CrVS4 (space group C2)
functional: r2SCAN+rVV10
avg. Bader vol. (Cr): 9.0 Å³
avg. Bader vol. (V): 8.6 Å³
avg. Bader vol. (S): 23.4 Å³

hexagonal La3TiAs5 (lanthanum titanium arsenide) (space group P63/mcm)
functional: DFT (r2SCAN)
elastic constant C11: 125 GPa
elastic constant C12: 51.7 GPa
elastic constant C13: 46.0 GPa
elastic constant C33: 123 GPa
elastic constant C44: 45.9 GPa

CuAu2F12 (space group C2/c)
functional: DFT (r2SCAN)
electron effective mass at 16° from the a axis: 2.4 mₑ
effective electron mass in the b direction: 6.3 mₑ
m_e* (16° from c*): 28 mₑ

monoclinic SO2 (space group P21), at 6 GPa
functional: r2SCAN+D3(BJ)
softest optical mode frequency at q = 0 (negative if unstable): 88.05 cm⁻¹

rhombohedral intermetallic Y2MgCo5Ni4 (space group R3m), double counting: fixed, bands: pbesol, kelvin: 600
functional: PBEsol+DMFT at 600 K with a fixed double counting, paramagnetic
paramagnetic DMFT band gap: 0.0 eV
DMFT mass renormalization: 2.01
γ_DMFT per f.u.: 97.8 mJ/(mol K²)
largest long-time local moment (z component, paramagnetic DMFT): 0.79 μ_B
maximum DMFT instantaneous local moment √⟨m_z²⟩: 1.56 μ_B

orthorhombic K2CuAs (potassium copper arsenide) (space group Cmcm), at 300 K
functional: r2SCAN+rVV10
grain-interior phonon thermal conductivity parallel to a at 100 nm grain size: 1.3 W/(m K)
lattice thermal conductivity κ_L of an individual 100 nm crystallite along the b axis: 1.0 W/(m K)
κ_L ∥ c (within one 100 nm grain): 1.2 W/(m K)

rhombohedral MgRhF6 (magnesium rhodium fluoride) (space group R-3), (01-12) facet, a half layer of F termination above 2 F and MgRh
functional: DFT (r2SCAN)
average surface stress (f_xx + f_yy)/2 (positive in tension): 0.3 N/m

Pt5CuP (space group P4/mmm), -1.2% uniaxial strain along [100]
functional: DFT (r2SCAN)
lattice constant c: 6.953 Å
D_calc: 17.11 g/cc
mean NN distance: 2.511 Å
minimum first-shell coordination distance d_min of Cu: 2.733 Å
distance from copper to the furthest atom in its first coordination sphere: 2.802 Å
average lateral strain: 0.516 %

monoclinic C10H10Cl2O3 (space group P21)
functional: r2SCAN+rVV10
VB1–VB2 splitting: 0.00 eV

orthorhombic intermetallic SrCuGa2 (space group Cmcm)
functional: DFT (r2SCAN)
heat of formation: -0.41 eV per atom

YAg(111)/rhombohedral gallium oxide (0001)
functional: r2SCAN+rVV10
remark: this method failed a lab check: work of separation
interfacial work of separation: 3.75 J/m2

antifluorite Sr2Si, (1 1 0) facet, a half layer of Sr2Si termination above Sr2Si, from the bulk band edges
functional: hybrid DFT (HSE06)
surface EA: 2.42 eV